{"compound": "Bi3Cs4Tl", "space_group": "P21/c", "method": "r2SCAN+rVV10", "mean surface energy of the equilibrium shape [J/m²]": 0.25, "share of the equilibrium shape on its main form of face [%]": 22, "flatness of the equilibrium shape": 1.217, "elongation of the equilibrium shape": 1.01, "sphericity of the equilibrium shape": 0.93, "formation energy of a 5 nm particle [eV per atom]": -0.369}
{"compound": "B6MoO12", "space_group": "R-3", "method": "r2SCAN", "mean surface energy of the equilibrium shape [J/m²]": 0.56, "flatness of the equilibrium shape": 1, "elongation of the equilibrium shape": 1.01, "sphericity of the equilibrium shape": 0.90, "formation energy of a 5 nm particle [eV per atom]": -2.324}
{"compound": "N6NaPSi2Sr2", "space_group": "P21/c", "method": "PBEsol", "mean surface energy of the equilibrium shape [J/m²]": 0.61, "share of the equilibrium shape on its main form of face [%]": 72, "flatness of the equilibrium shape": 5.22, "elongation of the equilibrium shape": 1.01, "sphericity of the equilibrium shape": 0.60, "formation energy of a 5 nm particle [eV per atom]": -0.978}
{"compound": "InNbO4", "space_group": "P2/c", "system": "face: (1 0 0)", "method": "r2SCAN+rVV10", "mean surface energy of the equilibrium shape [J/m²]": 1.311, "share of the equilibrium shape on its main form of face [%]": 34, "flatness of the equilibrium shape": 1.15, "elongation of the equilibrium shape": 1.24, "sphericity of the equilibrium shape": 0.92, "formation energy of a 5 nm particle [eV per atom]": -2.435}
{"compound": "Ba6Br2HfNbO12Sc2", "space_group": "P4mm", "method": "r2SCAN+rVV10", "mean surface energy of the equilibrium shape [J/m²]": 0.43, "share of the equilibrium shape on its main form of face [%]": 73, "elongation of the equilibrium shape": 1}